* Al4Sb3Bi (space group P-4m2): DFT (PBE) cell volume V 247.7 Å³, number of formula units Z 1
* Ga₃Sb₂PAs₄ (space group R3m, No. 160): PET-OMat-S (machine-learned potential) unit-cell volume (hexagonal axes) 831.0 Å³, number of atoms in the cell 30
* ZnNiMnO₄ (space group Imma, No. 74): r2SCAN+U cell volume 284.5 Å³, number of formula units Z 4
* B1 lutetium monosulfide: DFT (PBE) unit-cell volume 156.2 Å³, number of atoms in the cell 8, volume per atom 19.53 Å³
* W₂Mo₂Se₇Te (space group Pm, No. 6): MACE-MPA-0+D3(BJ) (machine-learned potential) volume of the unit cell 251.7 Å³, number of formula units Z 1
* MgFe2B2 (space group I4/mmm): r2SCAN meta-GGA cell volume (10 atoms) 99.70 Å³, volume per atom 9.970 Å³
* L12 Cu₃Ag: OFR2 cell volume (4 atoms) 50.91 Å³, volume per atom 12.73 Å³
* LaIrIn5 (space group P4/mmm): r2SCAN meta-GGA volume of the unit cell (Z = 1) 169.5 Å³
* BSi2As (space group I-42d): HSE06 hybrid DFT cell volume V 257.7 Å³, number of formula units Z 4
* CaMg5Se6 (space group C2/m): PET-MAD-S 1.6 (machine-learned potential) unit cell volume (Z = 2) 515.1 Å³
* MgLaAgSi₂ (space group F222, No. 22): DFT-LDA cell volume V (Z = 4) 386.4 Å³, volume per atom 19.32 Å³
* CsMnO₂ (space group Pbca, No. 61): r2SCAN+U conventional cell volume (64 atoms) 1217 Å³, volume per atom 19.02 Å³
* BaRh₃Ge₂ (space group P6/mmm, No. 191): r2SCAN+SOC unit cell volume 109.8 Å³, number of formula units Z 1
* Ru3Al2Co7 (space group P3m1): r2SCAN meta-GGA unit cell volume (Z = 1) 144.5 Å³, volume per atom 12.04 Å³
* Gd₂Ru₂RhAl₉ (space group Cmcm, No. 63): PBE+U unit-cell volume (56 atoms) 958.7 Å³
* TaWMoP₃ (space group P-6m2, No. 187): DFT (PBEsol) unit cell volume 175.1 Å³, number of atoms in the cell 12
* Hf₂Ti₂As (space group P-3m1, No. 164): HSE06 hybrid DFT cell volume 99.12 Å³, number of atoms in the cell 5, volume per atom 19.82 Å³
* indium sulphide (space group R-3, No. 148): DFT (PBEsol) volume of the conventional unit cell (hexagonal axes, Z = 6) 684.6 Å³
* silicon carbide (space group P-6m2, No. 187): DFT (PBE) volume of the conventional unit cell (4 atoms) 44.46 Å³
* TeS (space group P6₃/mmc, No. 194): DFT (PBEsol) cell volume (4 atoms) 88.13 Å³
* HfTaNbC₃ (space group P3m1, No. 156): DFT (PBE) volume of the unit cell (6 atoms) 69.87 Å³
* ordered FrNa₀.₅Li₀.₅S (space group P-4m2, No. 115): DFT (PBEsol) unit-cell volume (6 atoms) 170.6 Å³, volume per atom 28.44 Å³
* Fe₁₁Ti₅O₂₄ (space group P1, No. 1): r2SCAN meta-GGA unit cell volume (40 atoms) 409.2 Å³
* Ga4AlP3As2 (space group Cm): PET-OMAD-S (machine-learned potential) unit cell volume 423.2 Å³, number of atoms in the cell 20, volume per atom 21.16 Å³
* BaLaFe₂O₆ (space group Fm-3m, No. 225): MACE-MPA-0 (machine-learned potential) cell volume (40 atoms) 502.5 Å³
* BaYLi₂ (space group P4/mmm, No. 123): HSE06 hybrid DFT volume of the unit cell (4 atoms) 133.2 Å³
* InGa₂Sb₃ (space group Cmc2₁, No. 36): SevenNet-l3i5 (machine-learned potential) cell volume 764.9 Å³, number of atoms in the cell 24, volume per atom 31.87 Å³
* B2NP (space group P-4m2): r2SCAN meta-GGA cell volume V 34.83 Å³, number of atoms in the cell 4, volume per atom 8.707 Å³
* Mn₃RhN (space group Pm-3m, No. 221): PBE+rVV10L unit cell volume 52.45 Å³, number of atoms in the cell 5
* Ni₂Ir₂S₅ (space group P-1, No. 2): r2SCAN+rVV10 cell volume V 274.0 Å³, number of atoms in the cell 18, volume per atom 15.22 Å³
* LaPd₄Ag₂ (space group I4/mmm, No. 139): r2SCAN meta-GGA cell volume V (14 atoms) 255.4 Å³
* Zn2GeSiSb3As (space group P1): DFT (PBEsol) cell volume V 208.2 Å³, number of atoms in the cell 8, volume per atom 26.02 Å³